Calculated properties

With r2SCAN+U, we obtain for perovskite ErCrO3 a mean Bader basin volume (Er) of 12.1 Å³, a mean Bader basin volume (Cr) of 7.4 Å³ and a mean Bader basin volume (O) of 11.4 Å³.

With an optimally tuned hybrid (PBE-based), we obtain for AgHgSF in Pmma, orthorhombic a tuned share of exact exchange at short range of 26.4 % and a spread of the Wannier function that it's tuned on of 2.02 Å².

Calculations on Ge5Se6 in C2/m, monoclinic with r2SCAN yield an absorption of a small sphere in water (400 to 700 nm) of 9.3 μm²/μm³ and an absorption of a small sphere in water (700 to 1350 nm) of 4.8 μm²/μm³.

With r2SCAN+rVV10 shifted to the HSE06 gap, we obtain for SeIBr in Cm, monoclinic a theoretical onset above band gap of 0.12 eV, an onset of direct absorption at 10 per μm of 2.36 eV, a direct absorption at 589 nm of 4.7 per μm and an efficiency of an ideal solar cell 0.5 μm thick by direct absorption of 27.1 %.

With r2SCAN, we obtain for Fe5Co6Ge in Immm an elastic constant (C11) of 372 GPa, an elastic constant (C12) of 143 GPa, an elastic constant (C13) of 79.9 GPa, an elastic constant (C22) of 297 GPa, an elastic constant (C23) of 144 GPa and an elastic constant (C33) of 369 GPa.

Calculations on hole transport in CaSn2O4 in Imma, orthorhombic with HSE06 + spin-orbit coupling yield a highest power factor over relaxation time (300 K) of 9.1 ×10¹⁰ W/(m K² s), a highest power factor over relaxation time (600 K) of 25 ×10¹⁰ W/(m K² s) and a highest power factor over relaxation time (900 K) of 39 ×10¹⁰ W/(m K² s).

With r2SCAN, we obtain for KAgCeF6 in P-3, trigonal a nearest neighbours (Ce–F) of 2.21 Å, a nearest neighbours (Ag–F) of 2.40 Å and a nearest neighbours (K–F) of 2.73 Å.

Calculations on o-Zr3N4 (at 300 K) with r2SCAN yield a cubic forces at classical thermal displacements percent of harmonic of 13, a four phonon percent of heat carrying phonons scattering of 8 and a tunnelling percent of conductivity of 13.

With r2SCAN, we obtain for CaRuGa5 in P4/mmm a mean Bader charge (Ca) of 1.26 e, a mean Bader charge (Ru) of -0.96 e and a mean Bader charge (Ga) of -0.06 e.

With BEEF-vdW, we obtain for RuPt3 in Cmmm, orthorhombic a density of states within about 0.2 eV of the Fermi level of 1.666 states/eV per atom and a mean Fermi velocity of 2.899 10⁵ m/s.

Calculations on CsSr2Cl5 in Immm, orthorhombic with r2SCAN+rVV10 yield a mean Bader charge (Cs) of 0.88 e, a mean Bader charge (Sr) of 1.62 e and a mean Bader charge (Cl) of -0.82 e.

With HSE06, we obtain for Fe7Ta3O18 in P312, trigonal a theoretical band gap of 3.03 eV.